First-principles data

Formula, Symmetry, Theory, Average spin moment per Ni atom including induced moments [Bohr magnetons]
trigonal BiNiUO6, P-3, r²SCAN+U, 2